crystal	space group	method	result
Pt₂FeCr	I4̄m2	DFT-PBEsol	cell volume 107.9 Å³; number of atoms in the cell 8
BiSr₂H	P4/nmm	r²SCAN+rVV10	unit cell volume 222.5 Å³; number of atoms in the cell 8; volume per atom 27.81 Å³
Pt₂Ru	I4/mmm	GAM	cell volume V (6 atoms) 91.78 Å³; volume per atom 15.30 Å³
La₂AsSe	P4/mmm	MS1	conventional cell volume 115.4 Å³; number of atoms in the cell 4; volume per atom 28.85 Å³
MoSi₂N₄	P6₃/mmc	r²SCAN+D4	unit cell volume (14 atoms) 142.4 Å³
CdPdY	F4̄3m	DFT-PBE	conventional cell volume 297.5 Å³; number of atoms in the cell 12
MgCdSe2	P3m1	PBEsol+D3	unit cell volume 104.9 Å³; number of formula units Z 1; volume per atom 26.23 Å³
LaRh3B	Pm-3m	DFT-PBEsol	volume of the conventional unit cell (Z = 1) 75.36 Å³
YScZr2N4	Imma	DFT-r2SCAN	volume of the conventional unit cell (Z = 4) 398.7 Å³; volume per atom 12.46 Å³
In₄Se₃S	P6̄m2	PET-OMAD-S+D3(BJ) (machine-learned potential)	cell volume 428.3 Å³; number of formula units Z 2
Pt3Co4Ni	Pm	MACE-MPA-0 (machine-learned potential)	unit cell volume (Z = 1) 104.1 Å³
Al₃CuNi₄	R3̄m	DFT-PBE	volume of the unit cell (hexagonal axes, 24 atoms) 285.4 Å³
AlSb	Cmcm	HSE12	unit cell volume 545.7 Å³; number of formula units Z 12
Sr₃SeTeS	C2/m	DFT-r2SCAN	unit cell volume (Z = 4) 768.6 Å³
ZrMg₂SiO₆	R3	DFT-PBEsol	conventional cell volume (hexagonal axes, Z = 3) 300.2 Å³
SnCo₃Ge₂	P6̄2m	DFT-r2SCAN	cell volume V (12 atoms) 175.8 Å³; volume per atom 14.65 Å³
Ag₂Se	Fm3̄m	SevenNet-l3i5 (machine-learned potential)	volume of the conventional unit cell (12 atoms) 270.6 Å³
Pd₂CuV	I4̄m2	DFT-r2SCAN	volume of the conventional unit cell (8 atoms) 110.0 Å³; volume per atom 13.75 Å³
Cu₂Se	Pn3̄m	DFT (LDA)	volume of the unit cell 134.2 Å³; number of formula units Z 2
Nb₂BaO₆	P4/mmm	DFT-PBEsol	cell volume V (Z = 1) 126.3 Å³
hexagonal close-packed Ti	-	AM05	unit cell volume (2 atoms) 33.73 Å³; volume per atom 16.86 Å³
Nb2WSi6	C222	DFT-r2SCAN	unit cell volume (Z = 2) 254.2 Å³
AlRu₄Ti₃	Fmmm	DFT-PBEsol	conventional cell volume (Z = 4) 444.2 Å³
LaTl2	Imma	DFT-r2SCAN	unit cell volume 357.7 Å³; number of atoms in the cell 12